DFT results

Task: estimate the PBEsol result for N3Ti4Zn [P63/mmc].
Answer: D_calc 5.64 g/cm3, decomposition energy (negative if stable) 33 meV atom⁻¹ and density of states at the Fermi level 0.55 per eV per atom

Task: estimate the r²SCAN result for BiCa2O6Y [R3].
Answer: rms displacement of O along c at 298 K 0.091 Å and rms displacement of O perpendicular to c at 298 K 0.083 Å

Q: What does HLE17 give for the B_{C} defect (site 2 of 2) in C2KPdRb [P3m1] (substituted fraction x = 1/12)?
A: The theoretical electronic gap between occupied and empty levels is 0.000 eV.

Q: What does r2SCAN shifted to the HSE06 gap give for CdF6InLi [P42nm]?
A: The static index of refraction (electronic only) is 1.48, the optical dielectric constant is 2.20, the refractive index n (λ = 589 nm) is 1.49, the long-wavelength Δn is 0.026, the optical birefringence at 589 nm is 0.026 and the Abbe value is 75.

Task: estimate the r2SCAN+rVV10 result for Gd2I2Sn [P-3m1].
Answer: largest spin magnetic moment in an atom-centered sphere 7.10 Bohr magnetons

Task: estimate the r2SCAN+rVV10 result for Bi2S4Sn [C2/m].
Answer: ΔE_hull 45 meV atom⁻¹, cohesive energy 3.41 eV atom⁻¹, D_calc 6.19 g/cm3 and energy of formation including the spin-orbit interaction -0.337 eV atom⁻¹

Task: estimate the r2SCAN+U result for gaudefroyite (B3CCa4Mn3O15).
Answer: per-atom electron population of the occupied O(2p) states 5.1 and VBM-referenced center of mass of the occupied O 2p partial DOS -4.10 eV

Q: What does LC-ωPBE give for orthorhombic As2BaZn2 (at the r²SCAN equilibrium geometry)?
A: The theoretical Eg (direct) is 4.69 eV.

Q: What does r²SCAN give for Al4GeO8 [C2/m] (under uniaxial strain of +1% in the [100] direction)?
A: The total (electronic + ionic) dielectric constant is 8.3.

Q: What does r2SCAN+U give for Fe3OF5 [C2/m]?
A: The averaged Fe self-IFC is 220 N/m, the averaged O self-IFC is 233 N/m and the averaged F self-IFC is 105 N/m.

Task: estimate the HSE06 result for Ga on Ge's site next to interstitial Li in diamond-cubic Ge [Fd-3m].
Answer: E_bind (positive if bound) for Fermi energy at the valence band edge 0.38 eV, E_bind (positive if bound) for Fermi energy at mid-gap 0.38 eV, E_bind (positive if bound) for Fermi energy at the conduction band edge 0.38 eV and E_bind (positive if bound) for neutral pair from neutral constituents 1.13 eV

Q: What does harmonic phonons (r2SCAN, with PBEsol+U's Born charges) give for CrScSnV [F-43m]?
A: The lowest optical phonon frequency ω_opt(Γ) in r2SCAN (< 0 if imaginary) is 165 cm⁻¹, the r2SCAN frequency of the highest-lying Γ phonon before the LO-TO correction is 254 cm⁻¹, the min. cell-doubling phonon freq. (r2SCAN, imaginary as negative) is 89 cm⁻¹, the frequency of the most unstable phonon mode from r2SCAN (negative, or 0 if all modes are stable) is 0 cm⁻¹, the r²SCAN maximum phonon frequency ω_max is 272 cm⁻¹ and the mode-averaged phonon frequency ω_avg from the r2SCAN meta-GGA is 177 cm⁻¹.

Task: estimate the r²SCAN result for Hf5Co4Cu [P4/mmm].
Answer: bulk modulus B 147 GPa

Q: What does rev-vdW-DF2 give for the As3GaIn2(100) surface [Cmc21] (4.1 Å thick) (remark: doubtful: it includes the strain energy of another functional's geometry)?
A: The surface energy γ is 0.50 J/m².

Q: What does PBEsol give for Bi2O6PbSr [R3] (fixed SrBi2TiO6 cell) (remark: doubtful)?
A: The average electron effective mass is 2.90 m_e.

Task: estimate the optB88-vdW result for NbRuTaV [P4mm].
Answer: volume 15.9 Å³/atom